compound; space group; case; functional; remark; formation energy E_f [eV]
Pt4Ag; R-3m; neutral Ag vacancy, 35-atom cell, Ag-rich; DFT-PBEsol; -; 1.08
CuF3; Im-3; neutral F vacancy, 32-atom cell, F-rich; DFT-r2SCAN; -; 1.53
calcium palladium fluoride CaPdF6; R-3, no. 148; neutral point defect Vac_Ca, Ca-rich regime; DFT-r2SCAN; -; 13.90
vanadium hafnium tantalum carbide VHfTaC3; P3m1, no. 156; neutral point defect Va_Hf, 24 atoms per supercell, pure elements as reference; DFT-r2SCAN; -; 6.50
VMoP2; P-3m1; neutral V vacancy, 36-atom cell, from the pure elements; PET-OMAD-S (machine-learned potential); -; 2.55
ordered GeS0.25Se0.75; Pc, no. 7; neutral point defect Vac_Ge (site 4 of 4), 32 atoms per supercell, pure elements as reference; DFT-HSE06; doubtful: it includes the strain energy of another functional's geometry; 1.28
K2Li2HfSe4; C2/m; neutral K vacancy, 27-atom cell, from the pure elements; DFT-PBEsol; -; 2.91
Mg3Zn3S4Te2; P3m1, no. 156; neutral point defect Vac_Mg (site 3 of 3), 36 atoms per supercell, pure elements as reference; PET-OMAD-S (machine-learned potential); -; 2.26
SrPd2Ag3 intermetallic; P6/mmm, no. 191; neutral point defect Vac_Pd, Pd-rich regime; DFT-r2SCAN; -; 0.93
InGaPSb; Cm, no. 8; neutral point defect Vac_Ga (next to 3 P and 1 Sb), 36 atoms per supercell, pure elements as reference; PET-OMat-S+D3(BJ) (machine-learned potential); -; 2.60
Sc3Cu2Al intermetallic; P4/mmm, no. 123; neutral point defect Vac_Cu, Cu-rich regime; DFT-r2SCAN; -; 1.12
rubidium thallium indium bromide RbTl2InBr4; P2/m, no. 10; neutral point defect Vac_In, 32 atoms per supercell, pure elements as reference; DFT-PBEsol; -; 0.76
Ta3W3Mo intermetallic; R3m, no. 160; neutral point defect Vac_Ta (next to 2 Ta and 6 W), 28 atoms per supercell, pure elements as reference; DFT-HSE06; doubtful: it includes the strain energy of another functional's geometry; 4.26
HfSnS2Te2; P3m1, no. 156; neutral point defect Te_Sn (next to 6 Te), 36 atoms per supercell, pure elements as reference; OFR2; doubtful: it includes the strain energy of another functional's geometry; 0.72
SrRhGeSi2; I4mm, no. 107; neutral point defect Vac_Ge, 25 atoms per supercell, pure elements as reference; r²SCAN+rVV10; -; 1.72
CuIn4MnSe8; R3m; neutral In vacancy (4-fold site), 28-atom cell, from the pure elements; DFT-r2SCAN; -; 2.94